Simulation summary

Formula & Symmetry & System & Method & Remark & Result \\
\hline
Li4HF3 & Pm-3m & -0.75% uniaxial strain along [111] & PET-MAD-S 1.6+D3(BJ) (machine-learned potential) & - & E$_{strained}$ − E$_{unstrained}$ 0.186 meV per atom; tension-positive uniaxial stress -1.049 GPa \\
BaZnO$_2$ & Cmcm & +3% (010) biaxial strain & PET-OMAD-S (machine-learned potential) & - & E$_{strained}$ − E$_{unstrained}$ 12.30 meV per atom; mean in-plane normal stress in the tension-positive convention 4.290 GPa \\
MgCdZn$_2$S$_4$ & I$\bar{4}$2m & biaxially strained by +2.25% in the (001) plane, cell otherwise fixed & PET-OMAD-S (machine-learned potential) & - & E$_{strained}$ − E$_{unstrained}$ 8.960 meV per atom; mean in-plane normal stress in the tension-positive convention 2.862 GPa \\
GaAl$_2$N$_3$ & P4/nmm & -2.4% (110) biaxial strain & PBEsol & - & E$_{strained}$ − E$_{unstrained}$ 15.26 meV per atom; mean in-plane normal stress in the tension-positive convention -12.27 GPa \\
PtN$_2$O$_2$ & R$\bar{3}$m & uniaxial strain ε = +2.4% along [1$\bar{1}$00] & MACE-MPA-0+D3(BJ) (machine-learned potential) & doubtful: it relaxed to a cell whose proportions differ from the given one's by over 8% & E$_{strained}$ − E$_{unstrained}$ 4.261 meV per atom; tension-positive uniaxial stress 3.904 GPa \\
Cs4AuCuAs2 & C2/m & +1.5% uniaxial strain along [100], other dimensions held & r²SCAN+rVV10 & - & E$_{strained}$ − E$_{unstrained}$ 0.842 meV per atom; tension-positive uniaxial stress 0.512 GPa \\
brownmillerite Sr$_2$In$_2$O$_5$ & Ima2 & +2.4% (100) biaxial strain & MACE-MPA-0 (machine-learned potential) & - & E$_{strained}$ − E$_{unstrained}$ 8.107 meV per atom; mean in-plane normal stress in the tension-positive convention 3.266 GPa \\
SnHg3S4 & P-43m & +2% biaxial strain in the (001) plane, other dimensions held & PBEsol & - & E$_{strained}$ − E$_{unstrained}$ 7.165 meV per atom; mean in-plane normal stress in the tension-positive convention 2.033 GPa \\
Al4PAs2Sb & R3m & +2% uniaxial strain along [0001] & PET-MAD-S 1.6 (machine-learned potential) & - & E$_{strained}$ − E$_{unstrained}$ 3.432 meV per atom; tension-positive uniaxial stress 2.346 GPa \\
SnGeSi$_4$C$_4$ & Cm & -1.2% (010) biaxial strain & PET-OMAD-S (machine-learned potential) & - & E$_{strained}$ − E$_{unstrained}$ 4.439 meV per atom; mean in-plane normal stress in the tension-positive convention -4.599 GPa \\
Ta$_4$Au & Fmmm & -1% (010) biaxial strain & EAM (force field) & doubtful: it relaxed to a cell whose proportions differ from the given one's by over 8% & E$_{strained}$ − E$_{unstrained}$ 2.999 meV per atom; mean in-plane normal stress in the tension-positive convention -2.683 GPa \\
scheelite-type YVO$_4$ & I4$_1$/a & uniaxial strain ε = -4.5% along [001] & SevenNet-0 (machine-learned potential) & - & E$_{strained}$ − E$_{unstrained}$ 11.75 meV per atom; tension-positive uniaxial stress -6.889 GPa \\
CsRbLi$_2$Zn$_2$O$_4$ & C222 & uniaxial strain ε = -2% along [001] & r²SCAN+D3(BJ)-ATM & - & E$_{strained}$ − E$_{unstrained}$ 2.208 meV per atom; tension-positive uniaxial stress -2.455 GPa \\
GeSi$_3$ & I$\bar{4}$2d & uniaxial strain ε = +1.5% along [100] & PBEsol & - & E$_{strained}$ − E$_{unstrained}$ 1.679 meV per atom; tension-positive uniaxial stress 1.758 GPa \\
AgCuHgGeSe$_4$ & I$\bar{4}$ & -1% (100) biaxial strain & N12 & - & E$_{strained}$ − E$_{unstrained}$ 0.948 meV per atom; mean in-plane normal stress in the tension-positive convention -0.554 GPa \\
CaGe$_4$O$_9$ & C2 & +1% (010) biaxial strain & MACE-MPA-0 (machine-learned potential) & - & E$_{strained}$ − E$_{unstrained}$ 1.635 meV per atom; mean in-plane normal stress in the tension-positive convention 2.063 GPa \\
Ba$_2$BiNbO$_6$ & R$\bar{3}$ & +2% (0001) biaxial strain & MS1 & - & E$_{strained}$ − E$_{unstrained}$ 8.231 meV per atom; mean in-plane normal stress in the tension-positive convention 4.367 GPa \\
WSSe & P-6m2 & +3.6% shear strain between [1-100] and [0001] & GFN1-xTB (tight binding) & doubtful: it relaxed to a cell whose proportions differ from the given one's by over 8% & E$_{strained}$ − E$_{unstrained}$ 1.034 meV per atom; shear stress σ$_s$ 0.476 GPa \\
Cs3K2AgSb2 & R-3m & -1.2% biaxial strain in the (10-10) plane & MACE-MPA-0 (machine-learned potential) & - & E$_{strained}$ − E$_{unstrained}$ 1.403 meV per atom; mean in-plane normal stress in the tension-positive convention -0.450 GPa \\
CdHgOTe & P$\bar{4}$ & +1.5% (001) biaxial strain & MACE-MPA-0+D3(BJ) (machine-learned potential) & - & E$_{strained}$ − E$_{unstrained}$ 0.372 meV per atom; mean in-plane normal stress in the tension-positive convention 0.168 GPa \\
orthorhombic perovskite YInO$_3$ & - & -0.8% (010) biaxial strain & PET-OMat-S+D3(BJ) (machine-learned potential) & - & E$_{strained}$ − E$_{unstrained}$ 1.215 meV per atom; mean in-plane normal stress in the tension-positive convention -1.875 GPa \\
B19 TiAu & Pmma & +0.5% (001) biaxial strain & PET-OMat-S (machine-learned potential) & - & E$_{strained}$ − E$_{unstrained}$ 0.473 meV per atom; mean in-plane normal stress in the tension-positive convention 0.906 GPa \\
TiGeSi2O8 & Immm & -0.8% biaxial strain in the (001) plane & optB88-vdW & - & E$_{strained}$ − E$_{unstrained}$ 2.705 meV per atom; mean in-plane normal stress in the tension-positive convention -6.042 GPa \\
AgZnGaSe$_3$ & Cm & uniaxial strain ε = +1% along [010] & MACE-MPA-0 (machine-learned potential) & - & E$_{strained}$ − E$_{unstrained}$ 0.379 meV per atom; tension-positive uniaxial stress 0.480 GPa \\
Ni$_2$AgCu$_2$Al$_5$ & C2/m & +1.2% (010) biaxial strain & EAM (force field) & doubtful: it relaxed to a cell whose proportions differ from the given one's by over 8% & E$_{strained}$ − E$_{unstrained}$ 1.239 meV per atom; mean in-plane normal stress in the tension-positive convention 0.988 GPa \\
pyrochlore-type In$_2$Si$_2$O$_7$ & - & +1% (001) biaxial strain & PBEsol & - & E$_{strained}$ − E$_{unstrained}$ 2.602 meV per atom; mean in-plane normal stress in the tension-positive convention 4.662 GPa \\
MgO2 & Pa-3 & -3% uniaxial strain along [001] & r2SCAN & - & E$_{strained}$ − E$_{unstrained}$ 6.531 meV per atom; tension-positive uniaxial stress -7.512 GPa \\
Na2MgZrSe4 & P2/m & -0.5% biaxial strain in the (010) plane & MACE-MPA-0 (machine-learned potential) & - & E$_{strained}$ − E$_{unstrained}$ 0.315 meV per atom; mean in-plane normal stress in the tension-positive convention -0.431 GPa \\
zinc-blende CdS & - & [110], [001] shear strain component = +2.25% & Stillinger-Weber (force field) & - & E$_{strained}$ − E$_{unstrained}$ 1.828 meV per atom; shear stress σ$_s$ 1.048 GPa \\
cubic TiS2 & Fd-3m & +2.25% shear strain between [110] and [001] & PBEsol & - & E$_{strained}$ − E$_{unstrained}$ 1.186 meV per atom; shear stress σ$_s$ 0.911 GPa \\
CoNi3Si4 & Pmc21 & -4.5% biaxial strain in the (001) plane, other dimensions held & GFN1-xTB (tight binding) & doubtful: it relaxed to a cell whose proportions differ from the given one's by over 8% & E$_{strained}$ − E$_{unstrained}$ 40.79 meV per atom; mean in-plane normal stress in the tension-positive convention -12.29 GPa \\
LiI & P$\bar{3}$m1 & +1% uniaxial deformation along [1$\bar{1}$00], cell otherwise fixed & r²SCAN+D3(BJ) & - & E$_{strained}$ − E$_{unstrained}$ 0.211 meV per atom; tension-positive uniaxial stress 0.212 GPa \\